First-principles data

When WC-type HfS [No. 187] is calculated with DFT (PBEsol), the cell volume V (2 atoms) is 33.28 Å³.
When HgAl2S4 [No. 82] is calculated with DFT (PBEsol), the cell volume V (Z = 2) is 309.8 Å³.
We ran r²SCAN+rVV10 on Mg4SnS3Te2 [No. 160] and found that its cell volume V (hexagonal axes, Z = 3) is 661.3 Å³.
When Ca2IrTaO6 [No. 14] is calculated with r2SCAN meta-GGA, the cell volume V is 236.2 Å³ and the number of atoms in the cell is 20.